Computed values

| Crystal | Space group | Method | Result |
|---|---|---|---|
| orthorhombic La4Co3Zn | No. 25 | PBEsol+DMFT | Sommerfeld parameter γ 33.952 mJ/(mol K²) |
| orthorhombic Nb3Rh4Pd | No. 51 | r²SCAN | convex hull distance ΔE_hull 49 meV/atom; cohesive energy Ec 6.09 eV/atom; total DOS at the Fermi energy 0.65 per eV per atom; bare electronic specific heat coefficient γ 12.32 mJ/(mol K²); D_calc 10.88 g/cm³ |